Computed values

| Crystal | Symmetry | System | Theory | Result |
|---|---|---|---|---|
| orthorhombic In2SiO5 | Pnnm, No. 58 | at 600 K | r2SCAN | lattice thermal conductivity κL in the a direction 2.4 W/m·K; phonon thermal conductivity along b 3.5 W/m·K; lattice thermal conductivity along the c axis 3.5 W/m·K |
| Zr2FePtBi2 | I-42d | at 600 K | r2SCAN | lattice thermal conductivity κL in the a direction 3.5 W/m·K; phonon thermal conductivity along b 3.5 W/m·K; lattice thermal conductivity along the c axis 3.2 W/m·K |
| Rb2Pd3S4 | Fmmm | at 600 K | r2SCAN | κ_lat 1.0 W/m·K; isotopically pure κph 1.0 W/m·K; lattice thermal conductivity including grain-boundary scattering (100 nm grains) 0.96 W/m·K; phonon thermal diffusivity Dph 0.63 mm²/s; CV per unit volume 1.62 MJ/(m³ K); mode-heat-capacity-weighted average anharmonic linewidth as a percentage of frequency 4.9 |
| orthorhombic CeSI | Pbca, No. 61 | at 300 K | r2SCAN+rVV10 | κ_lat 1.3 W/m·K; isotopically pure κph 1.3 W/m·K; lattice thermal conductivity including grain-boundary scattering (100 nm grains) 1.1 W/m·K; phonon thermal diffusivity Dph 1.0 mm²/s; CV per unit volume 1.28 MJ/(m³ K); mode-heat-capacity-weighted average anharmonic linewidth as a percentage of frequency 2.2 |